Computed values

When TaMo2CN2 (P3m1, No. 156) is calculated with DFT-PBEsol, the cell volume V is 61.73 Å³, the number of formula units Z is 1 and the volume per atom is 10.29 Å³.
When γ-FeO(OH) (Cmc2_1, No. 36) is calculated with r2SCAN+U, the unit-cell volume (16 atoms) is 149.6 Å³ and the volume per atom is 9.350 Å³.
We ran OFR2 on Sn3Te2I2 (C2/m, No. 12) and found that its conventional cell volume is 503.5 Å³ and its number of atoms in the cell is 14.
We ran DFT-PBEsol on the cesium potassium gallium iodide CsK3GaI5 (P1, No. 1) and found that its unit-cell volume (10 atoms) is 440.6 Å³.
When Nb3VN5 (Cm) is calculated with MACE-MPA-0 (machine-learned potential), the cell volume (Z = 2) is 197.1 Å³.
We ran DFT-PBEsol on In2Ga2PAs3 (Cmm2, No. 35) and found that its unit-cell volume is 394.3 Å³, its number of formula units Z is 2 and its volume per atom is 24.64 Å³.
We ran PET-OMAD-S+D3(BJ) (machine-learned potential) on 2H-WSe2 and found that its unit cell volume is 113.0 Å³ and its number of formula units Z is 2.
We ran r2SCAN+rVV10 on the barium silver chloride BaAg2Cl6 (Immm, No. 71) and found that its unit cell volume is 468.4 Å³ and its number of atoms in the cell is 18.
When rock-salt GeS (Fm-3m) is calculated with optB88-vdW, the conventional cell volume is 167.3 Å³ and the number of atoms in the cell is 8.
When the iron telluride FeTe (P6_3/mmc, No. 194) is calculated with SevenNet-0 (machine-learned potential), the unit cell volume is 73.20 Å³ and the number of atoms in the cell is 4.
When epsilon-In2S3 is calculated with DFT-PBEsol, the unit cell volume (hexagonal axes) is 656.3 Å³, the number of atoms in the cell is 30 and the volume per atom is 21.88 Å³.
When the manganese vanadium selenide Mn2VSe4 (C2/m, No. 12) is calculated with DFT-r2SCAN, the cell volume (14 atoms) is 286.0 Å³.
When MoCuAl intermetallic (Fmmm, No. 69) is calculated with DFT-PBEsol, the conventional cell volume (24 atoms) is 335.3 Å³.
We ran r2SCAN+U on BaTi6O12 (I4/m) and found that its volume of the unit cell (Z = 4) is 921.9 Å³.
We ran DFT-r2SCAN on FeAlSi2 (Cmcm) and found that its unit cell volume is 205.0 Å³ and its number of formula units Z is 4.
When NbRuSb half-Heusler is calculated with rVV10, the volume of the conventional unit cell (12 atoms) is 244.8 Å³.
We ran DFT-PBEsol on BaTa2O6 (P-31m) and found that its volume of the unit cell is 138.9 Å³ and its number of formula units Z is 1.
When NaLuO2 (R-3m) is calculated with DFT-PBE, the volume of the conventional unit cell (hexagonal axes, 12 atoms) is 162.8 Å³.
We ran DFT-PBE on the zirconium nickel boride ZrNiB2 (Pnma, No. 62) and found that its conventional cell volume is 168.5 Å³, its number of atoms in the cell is 16 and its volume per atom is 10.53 Å³.
When CoAu3 intermetallic (R-3m, No. 166) is calculated with PET-OMat-S (machine-learned potential), the unit cell volume (hexagonal axes) is 197.7 Å³ and the number of formula units Z is 3.
We ran DFT-PBEsol on the titanium gallium oxide TiGaO3 (R3c, No. 161) and found that its volume of the unit cell (hexagonal axes) is 305.4 Å³ and its number of formula units Z is 6.
When the potassium palladium selenide K2PdSe10 (Pbam, No. 55) is calculated with PBE+D3, the volume of the conventional unit cell (52 atoms) is 1461 Å³ and the volume per atom is 28.10 Å³.
When the copper zirconium oxide Cu2Zr2O5 (P2_1/c, No. 14) is calculated with DFT-r2SCAN, the cell volume (72 atoms) is 973.4 Å³ and the volume per atom is 13.52 Å³.
We ran DFT-r2SCAN on Zr4RhGa intermetallic (I422, No. 97) and found that its unit cell volume is 238.9 Å³ and its number of formula units Z is 2.
We ran DFT-r2SCAN on SnB4O7 (P-1, No. 2) and found that its unit cell volume is 317.3 Å³ and its number of formula units Z is 2.
When Zr3Au3Cu2 intermetallic (P-62m, No. 189) is calculated with DFT-PBEsol, the volume of the conventional unit cell is 140.4 Å³ and the number of atoms in the cell is 8.
We ran DFT-PBE on the cerium lanthanum tantalum sulfide CeLaTa2S2 (P4mm, No. 99) and found that its unit cell volume is 144.7 Å³ and its number of formula units Z is 1.
We ran DFT-PBEsol on the copper vanadium selenide CuV2Se4 (C2/m, No. 12) and found that its volume of the unit cell is 238.4 Å³ and its number of formula units Z is 2.
We ran DFT-r2SCAN on SrSO3 (P2_1/m, No. 11) and found that its unit-cell volume is 141.4 Å³ and its number of formula units Z is 2.
We ran PET-OMat-S (machine-learned potential) on SbBP2 (P-4m2, No. 115) and found that its unit-cell volume is 73.10 Å³ and its number of atoms in the cell is 4.
We ran DFT-HSE06 on SbOF (R-3m) and found that its conventional cell volume (hexagonal axes) is 289.6 Å³ and its number of atoms in the cell is 18.
We ran DFT (LDA) on L21 TiPd2In and found that its unit-cell volume (Z = 4) is 249.6 Å³.